Formula; Space group; Method; Result
Cu3InS6; Cmmm; MS-B86bl; "cell volume V 370.3 Å³; number of atoms in the cell 20; volume per atom 18.51 Å³"
Cr3CP; Cmcm; DFT-PBEsol; cell volume (20 atoms) 204.4 Å³
W3Ag; R-3m; EAM (force field); "cell volume (hexagonal axes) 199.3 Å³; number of formula units Z 3"
Ba3Au4Ge4; Immm; DFT-r2SCAN; cell volume (Z = 2) 563.9 Å³
NiGa3; P42/mnm; SOGGA; "volume of the unit cell 247.3 Å³; number of atoms in the cell 16"
L12 YPt3; Pm-3m; SevenNet-0 (machine-learned potential); "unit cell volume 70.42 Å³; number of formula units Z 1"
NaGdSe2; R-3m; BLYP+U; "unit-cell volume (hexagonal axes) 337.3 Å³; number of formula units Z 3"
Ta5Mo3; Pmm2; OFR2; "cell volume V 134.2 Å³; number of atoms in the cell 8"
BePb3S4; I-42m; PET-OMAD-S (machine-learned potential); unit-cell volume (16 atoms) 448.4 Å³
4H-cadmium(II) iodide; P6_3mc; PBE+D3; cell volume V (Z = 2) 217.2 Å³
ScZrCu4Ga2; P-6m2; r2SCAN+SOC; cell volume V (8 atoms) 121.0 Å³
Pb2MgSe2Te; P-3m1; DFT-PBE; conventional cell volume (Z = 1) 171.1 Å³
NbVSi4; P2; DFT-r2SCAN; "unit cell volume 244.8 Å³; number of formula units Z 3"
BaNi2Si; P6_3/mmc; DFT-PBEsol; "conventional cell volume 153.6 Å³; number of formula units Z 2"
ZrTaNi4; F-43m; DFT-PBEsol; "conventional cell volume (Z = 4) 311.9 Å³; volume per atom 13.00 Å³"
ordered Hf0.5Ti0.5O2; P2/c; SevenNet-0 (machine-learned potential); "volume of the conventional unit cell 155.9 Å³; number of atoms in the cell 12; volume per atom 13.00 Å³"